La2HfN2Se2 (I4/mmm, #139) / HSE06 with spin–orbit coupling / undoped a-axis Seebeck coefficient at 900 K -230 μV/K / intrinsic Scc(900 K) 491 μV/K
PtSnS4 (platinum tin sulfide) (P2/m, #10) / r2SCAN with spin–orbit coupling (remark: The undoped crystal's own electrons and holes change the coefficient by 10 μV/K or more up to 10¹⁸ per cm³ at 900 K, and the second set's often at heavier doping and lower temperature too. Those values hang on the gap, and on giving electrons and holes the same relaxation time. r2SCAN usually makes a gap too narrow. HSE06 gives these bands a gap of 1.82 eV) / Seebeck coefficient α (undoped, direction of maximum σ, T = 600 K) 242 μV/K / Seebeck coefficient α (undoped, direction of maximum σ, T = 900 K) 90 μV/K / intrinsic Seebeck coefficient along the second most conductive axis at 600 K -468 μV/K / intrinsic Seebeck coefficient along the second most conductive axis at 900 K -188 μV/K / Seebeck coeff. (intrinsic, 3rd most conductive direction, 600 K) -786 μV/K / Seebeck coeff. (intrinsic, 3rd most conductive direction, 900 K) -533 μV/K
ordered ZnTe0.5Se0.5 (P-4m2, #115) / HSE06 with spin–orbit coupling / intrinsic Seebeck coefficient at 900 K -571 μV/K
Bi2S3 (bismuth sulfide) (R-3c, #167) / r2SCAN with spin–orbit coupling (remark: The undoped crystal's own electrons and holes change the coefficient by 10 μV/K or more up to 10¹⁸ per cm³ at 600 K and up to 10¹⁹ at 900 K, and the second set's often at heavier doping and lower temperature too. Those values hang on the gap, and on giving electrons and holes the same relaxation time. r2SCAN usually makes a gap too narrow. HSE06 gives these bands a gap of 0.86 eV) / intrinsic Seebeck coefficient at 600 K 280 μV/K / intrinsic Seebeck coefficient at 900 K 176 μV/K